Simulation summary

| Formula | Symmetry | Case | Method | Remark | Result |
|---|---|---|---|---|---|
| Ca2NiPd3Sb4 | P-4m2, no. 115 | - | r²SCAN | - | Sb 5p electron count per atom (filled states) 3.7; occupied Sb 5p band center relative to the Fermi level -3.51 eV |
| amorphous La0.4Zr0.31Ti0.29O1.8 | - | - | r²SCAN+rVV10 | a learned potential made the glass | density 5.50 g/cm^3 |
| HfZrO4 | P-4m2 | - | HSE | - | net magnetic moment μ 0.00 μ_B/atom |
| PdV2O6 | C2/c | holes | HSE06+SOC | - | thermoelectric power at 300 K and a carrier density of 1e+18 cm⁻³ 602 μV/K; thermoelectric power at 300 K and a carrier density of 1e+19 cm⁻³ 405 μV/K; thermoelectric power at 300 K and a carrier density of 1e+20 cm⁻³ 216 μV/K; thermoelectric power at 300 K and a carrier density of 1e+21 cm⁻³ 76 μV/K |
| Sc5TeSe4 | Immm, no. 71 | - | r²SCAN | - | minimum Sc–Se interatomic distance 2.68 Å; minimum Sc–Te interatomic distance 2.78 Å |
| Ni4GaB | Immm, no. 71 | - | r²SCAN | - | unscreened free-carrier plasma energy ħω_p 3.80 eV; lowest bare plasma energy over all polarisations 3.02 eV; lowest plasmon frequency 18.62 eV; negative of the ratio of the real to the imaginary part of the permittivity at 633 nm 0.55; solar energy absorption of an opaque layer 37 %; daylight transmission at 10 nm thickness 33 % |
| LiInS2 | Pna21 | - | r²SCAN | - | static relative permittivity 7.5 |
| CaPt3O4 | Pm-3n | - | HSE | - | computed band gap in the presence of spin-orbit coupling 0.00 eV |
| AgSnSbSe3 | P21/m, no. 11 | - | r²SCAN+rVV10 | - | shear modulus G 15.2 GPa; tensile modulus 38.9 GPa; Poisson ratio 0.28; density 6.26 g/cm^3; modulus of hydrostatic compression 22.1 GPa; AU 3.3 |
| Li6HgI8 | Fm-3m, no. 225 | - | r²SCAN+rVV10 shifted to the HSE06 gap | - | refractive index in the long-wavelength limit 2.14; optical dielectric constant 4.57; index of refraction at 589 nm 2.28; optical absorption edge at 1 μm⁻¹ (direct transitions only) 2.27 eV; computed optical absorption onset relative to Eg 0.39 eV; optical absorption edge at 10 μm⁻¹ (direct transitions only) 3.61 eV |
| BaSrTi2N4 | P4mm | - | HSE06+SOC | - | undoped electrical conductivity over relaxation time at 900 K 0.00019 ×10¹⁸ per Ω m s |
| MnVSbO6 | Pbcn | - | r²SCAN+U | - | paramagnetic Curie–Weiss temperature 5.5 K |
| Zr3Ni6Si5 | Pmmn | - | r²SCAN | - | plasma energy ħω_p 2.24 eV; RMS Fermi velocity 2.34 ×10⁵ m/s; resistivity–mean free path product (ρλ) 25.3 ×10⁻¹⁶ Ω m²; minimum plasma frequency 1.49 eV; ωp,max 3.07 eV; resistivity scaling figure of merit ρλ for the best axis 14.4 ×10⁻¹⁶ Ω m² |
| Sc3Si5 on Si(110), with segregated Ti | - | - | r²SCAN with HSE06 band edges | this method failed its lab check | electron Schottky barrier 0.57 eV; hole Schottky barrier 0.55 eV |
| Hf2Pt2InBi | I-42d | - | r²SCAN | - | ratio of bulk to shear moduli (K/G) 2.28; vl 4.04 km s⁻¹; speed of sound (transverse waves) 2.12 km s⁻¹; average sound speed v_avg 2.37 km s⁻¹; Debye temp. 252 K; glass limit of κ_lat 0.59 W m⁻¹ K⁻¹ |
| Zr3S | Cmcm, no. 63 | - | r²SCAN | - | Re(ε) at 633 nm 0.44; imaginary relative permittivity (2nk) at 633 nm 25 |
| Sr6Pt(CN2)2N3 | P21212 | - | r²SCAN | - | ratio of bulk to shear moduli (K/G) 2.37; vl 4.49 km s⁻¹; speed of sound (transverse waves) 2.33 km s⁻¹; average sound speed v_avg 2.61 km s⁻¹; Debye temp. 299 K; glass limit of κ_lat 0.75 W m⁻¹ K⁻¹ |
| Ge | - | substitutional Sn impurity neighboring a substitutional Bi impurity | r²SCAN | - | binding energy of the complex (Bi_Ge^{+} + Sn_Ge^{0} → (Bi_Ge-Sn_Ge)^{+}, positive if bound) -0.03 eV |
| SrIr2In9 | P6/mmm | - | r²SCAN | - | Re(ε) at 633 nm -4.9; imaginary relative permittivity (2nk) at 633 nm 32 |
| C7H7NO6Zn | C2/c, no. 15 | - | r²SCAN+rVV10 | - | principal EFG component Vzz at the N site -7.31 ×10²¹ V/m²; quadrupole asymmetry parameter for nitrogen 0.21; absolute value of the nuclear quadrupole coupling constant of nitrogen 3.61 MHz; position of the highest-frequency peak in the nitrogen NQR spectrum 2.90 MHz; principal EFG component Vzz at the Zn site 6.09 ×10²¹ V/m²; quadrupole asymmetry parameter for zinc 0.68 |
| K2MgNp2Se6 | C2/m | - | r²SCAN+rVV10 | - | volume 30.4 Å3/atom |
| TbHg(110) [Pm-3m]/dinickel silicide (100) [Pnma] | - | - | r²SCAN+rVV10 | - | work of separation 3.37 J/m^2; shortest interfacial contact distance 2.50 Å; contact potential difference -0.86 eV |
| Sr2CaO3 | P-3m1, no. 164 | Ca antisite on the Sr site, at the defect's most favorable μ limit | r²SCAN with HSE06 band edges | - | midgap formation energy 0.10 eV |
| SrPb2P2 | R-3m, no. 166 | - | HSE | - | computed minimum direct energy gap 0.41 eV; computed band gap in the presence of spin-orbit coupling 0.19 eV; computed minimum direct band gap with spin-orbit coupling 0.19 eV |
| Y2Te2S | C2/c, no. 15 | - | r²SCAN+rVV10 | - | volume 31.5 Å3/atom |
| Pb6ZnSTe6 | R3m, no. 160 | - | GGA-PBEsol | without LO-TO splitting | ω_max(Γ) 188 cm^-1 |
| Rb3AlBi2 | Ibam | - | HSE | - | computed minimum direct energy gap 0.62 eV; computed band gap in the presence of spin-orbit coupling 0.28 eV; computed minimum direct band gap with spin-orbit coupling 0.28 eV |
| AgPbI3 | Cmc21 | - | DFT-LDA | doubtful: it includes the strain energy of another functional's geometry | enthalpy of formation -0.75 eV atom⁻¹ |
| CsYGeBr6 | P312, no. 149 | - | r²SCAN+rVV10 | - | principal EFG component Vzz at the Ge site -0.45 ×10²¹ V/m²; quadrupole asymmetry parameter for germanium 0.00; absolute value of the nuclear quadrupole coupling constant of germanium 2.12 MHz; position of the highest-frequency peak in the germanium NQR spectrum 0.353 MHz; principal EFG component Vzz at the Br site -12.3 ×10²¹ V/m²; quadrupole asymmetry parameter for bromine 0.81 |
| amorphous Hf46Al26La15Zr13 oxide | - | - | r²SCAN+rVV10 | a learned potential made the glass; this method failed its lab check; its conductivities tend to be low | kAF (T = 100 K) 0.380 W m⁻¹ K⁻¹; kAF (T = 150 K) 0.538 W m⁻¹ K⁻¹; kAF (T = 200 K) 0.660 W m⁻¹ K⁻¹; kAF (T = 250 K) 0.750 W m⁻¹ K⁻¹; kAF (T = 400 K) 0.896 W m⁻¹ K⁻¹; kAF (T = 500 K) 0.942 W m⁻¹ K⁻¹ |
| Ti3Pt3Ge2Si | P3m1, no. 156 | - | r²SCAN | - | volume 17.3 Å3/atom |
| CaAlSiH | P3m1, no. 156 | for T = 600 K | r²SCAN | - | phononic part of the thermal conductivity for heat flow along the crystallographic a axis 4.2 W m⁻¹ K⁻¹; lattice thermal conductivity κl in the b direction 4.2 W m⁻¹ K⁻¹ |